Simulation summary

crystal & symmetry & theory & states at the Fermi level [per eV per atom] \\
\hline
CsRh5Te8 & C2/m, No. 12 & r2SCAN+rVV10 & 0.34 \\
Ag5Au4Zn & P-1, No. 2 & r2SCAN & 0.26 \\
SrRu4Ge6 & I-42m, No. 121 & r2SCAN & 0.30 \\
Ti2Ta2Ir & I4/mmm, No. 139 & r2SCAN & 0.91 \\
MgFe6Sn6 & P6/mmm, No. 191 & r2SCAN & 0.22 \\
Ti4TaCo & Cmmm, No. 65 & r2SCAN & 1.00 \\
Y2Zn6Al & C2/m & r2SCAN & 0.43 \\
NdFeGe2 & P-1, No. 2 & r2SCAN & 0.41 \\
UCo2Zn20 & Fd-3m, No. 227 & r2SCAN & 0.33 \\
YMn2Ga4 & I4/mmm, No. 139 & r2SCAN & 0.38 \\
CrRhIr2 & Ama2, No. 40 & r2SCAN & 0.85 \\
Ti2CuGa3 & Cm & r2SCAN & 0.34 \\
Co2Ni5 & C2/c, No. 15 & r2SCAN & 1.10 \\
La3SeS2 & P-3m1, No. 164 & r2SCAN+rVV10 & 0.58 \\
MgHfCo2 & Fm-3m, No. 225 & r2SCAN & 0.37 \\
CaPt5Ge2 & Immm, No. 71 & r2SCAN & 0.31 \\